Al1 Nb1 W1 (I4mm)
functional: PBEsol
direction-averaged ρλ: 16.57 10⁻¹⁶ Ω m²
basal-plane ρλ: 18.88 10⁻¹⁶ Ω m²
ρ0 × λ (∥ c): 13.32 10⁻¹⁶ Ω m²
Poisson's ratio (Hill): 0.293
longitudinal sound speed in the polycrystalline material: 5.521 km s⁻¹
vt (polycrystal): 2.986 km s⁻¹

Ag1 In2 Zr1 (P4/mmm)
functional: PBEsol
direction-averaged ρλ: 17.12 10⁻¹⁶ Ω m²
basal-plane ρλ: 19.63 10⁻¹⁶ Ω m²
ρ0 × λ (∥ c): 13.63 10⁻¹⁶ Ω m²
Poisson's ratio (Hill): 0.285
longitudinal sound speed in the polycrystalline material: 4.374 km s⁻¹
vt (polycrystal): 2.397 km s⁻¹

Au1 Ba1 Ir1 Ni1 (R3m)
functional: PBEsol
direction-averaged ρλ: 19.82 10⁻¹⁶ Ω m²
basal-plane ρλ: 14.09 10⁻¹⁶ Ω m²
ρ0 × λ (∥ c): 106.4 10⁻¹⁶ Ω m²
Poisson's ratio (Hill): 0.347

Ga1 Pt1 V2 (P4/mmm)
functional: PBEsol
direction-averaged ρλ: 7.197 10⁻¹⁶ Ω m²
basal-plane ρλ: 6.200 10⁻¹⁶ Ω m²
ρ0 × λ (∥ c): 10.61 10⁻¹⁶ Ω m²
Poisson's ratio (Hill): 0.378